First-principles data

hexagonal Rb5AgAs2 (space group P63/mmc, hexagonal)
functional: r2SCAN+rVV10
volume per atom: 38 Å³/atom